{"formula": "Ca-Sn compound CaSn2", "sg": "Fd-3m", "xc": "AM05", "unit cell volume (Z = 8) [Å³]": 683.3, "volume per atom [Å³]": 28.47}
{"formula": "Zr3Ir3Bi2Sb", "sg": "Imm2", "xc": "r2SCAN+D4", "unit cell volume (Z = 2) [Å³]": 391.3}